DFT results

Cs6AgAuO2 (P-6m2) by SevenNet-0 (machine-learned potential) -> atomic volume 39.5 Å³ per atom
defect-spinel aluminum sulfide by r²SCAN -> dω_max/dP 5.6 cm-1/GPa, Gruneisen parameter of the highest phonon mode 0.88, min. Grüneisen γ (modes ≥ 50 cm-1) -0.16, bulk modulus (K) 79 GPa
Ni8 Sc6 Zn15 (Fm$\bar{3}$m, #225) by r²SCAN -> shear modulus μ 54 GPa, Young's modulus of elasticity 140 GPa
potassium hexachlorotungstate(IV) (C2/m, #12) by r2SCAN+U+rVV10 -> K 3p PDOS per atom integrated over occupied states 6.0, normalized first moment of the occupied K 3p projected density of states about the VBM -12.49 eV, W 5d PDOS per atom integrated over occupied states 4.2, Cl 3p PDOS per atom integrated over occupied states 5.5, normalized first moment of the occupied Cl 3p projected density of states about the VBM -2.60 eV
Pd4 Ru1 Ti3 (P4/mmm, #123) by r²SCAN -> reflectance at 450 nm 56 %, reflectance at 550 nm 52 %, reflectance at 633 nm 52 %, reflectance at 650 nm 52 %
B2 O4 Yb1 (Pbcn, #60), at 300 K by r²SCAN -> frequency at which the normalised accumulated lattice thermal conductivity reaches 50% 394 cm^-1, frequency at which the normalised accumulated lattice thermal conductivity reaches 90% 829 cm^-1
(0 1 0) La3 N1 Se1 Te1 surface (P2$_1$/m, #11), 4.2 Å film by r²SCAN -> surface energy σ 0.73 J/m^2
CaV2O6 (C2/m), interstitial V by r2SCAN with HSE06 band edges -> transition level (3+/4+) above E$_v$ 1.45 eV, transition level (3+/4+) below E$_c$ 3.06 eV, donor level (0/1+) above E$_v$ 3.28 eV, donor level (0/1+) below E$_c$ 1.23 eV, acceptor level (1-/0) above E$_v$ 3.55 eV, acceptor level (1-/0) below E$_c$ 0.95 eV
Ge1 H1 K1 O2 (Cmcm, #63) by DFT-LDA -> calculated band gap E$_g$ 2.30 eV
TiN(100) deposited on cubic CsPbBr$_3$(100) by r2SCAN+rVV10 -> shortest interatomic distance across the interface 2.95 Å, interface dipole barrier -0.819 eV
IGZO (R3m, #160), +0.5% biaxial strain in the (10-10) plane by GGA-PBEsol -> atomic volume 11.7 Å³ per atom
As2 Ge2 Te5 (P$\bar{3}$m1, #164) by HSE -> calculated smallest valence-to-conduction band gap at the same k-point 0.638 eV